PtSbSc$_2$ in Amm2, No. 38 by DFT (r2SCAN) => volume per atom 21.2 Å^3/atom